Calculations on monoclinic ordered CsTe0.5S1.5 (space group P21/c, No. 14) with r2SCAN+rVV10 yield a sulfur 3p band centre (filled states only, valence band top at zero) of -1.27 eV. Calculations on triclinic Rb4PdP2S8 (space group P-1, No. 2) with r2SCAN+rVV10 yield a sulfur 3p band centre (filled states only, valence band top at zero) of -2.28 eV. With r2SCAN, we obtain for monoclinic Bi3MnS6 (space group P21/m, No. 11) a sulfur 3p band centre (filled states only, valence band top at zero) of -2.49 eV. With r2SCAN+rVV10, we obtain for cubic NaTl2IrCl6 (space group Fm-3m, No. 225) a chlorine 3p band centre (filled states only, valence band top at zero) of -3.04 eV. With r2SCAN+rVV10, we obtain for monoclinic Tl3RuBr6 (space group P21/c, No. 14) a bromine 4p band centre (filled states only, valence band top at zero) of -2.84 eV. With r2SCAN, we obtain for K3(B12H12)Cl (space group R-3m) a chlorine 3p band centre (filled states only, valence band top at zero) of -0.21 eV. With r2SCAN, we obtain for monoclinic AgCrZrS4 (space group Cm, No. 8) a sulfur 3p band centre (filled states only, valence band top at zero) of -2.99 eV.